Within r2SCAN with HSE06 band edges, Tm on Ba's site in BaAl4O7 in Pmn21 (remark: further charges may be stable) is found to have a non-4f unpaired-electron count for net charge +1 of 0.00 and a non-4f unpaired-electron count for net charge 0 of 1.